{"formula": "Sc20Zr7N26", "sg": "R-3m", "xc": "r2SCAN, from the optical spectrum", "plasma frequency of the conduction electrons [eV]": 3.68}
{"formula": "orthorhombic SrNbO3", "xc": "r2SCAN+rVV10, from the optical spectrum", "plasma frequency of the conduction electrons [eV]": 4.68}
{"formula": "tin bismuth selenide SnBi8Se", "sg": "R-3m", "xc": "r2SCAN+rVV10, from the optical spectrum", "plasma frequency of the conduction electrons [eV]": 2.07}
{"formula": "potassium indium antimonide KIn2Sb2", "sg": "P63/mmc", "xc": "r2SCAN+rVV10, from the optical spectrum", "plasma frequency of the conduction electrons [eV]": 2.17}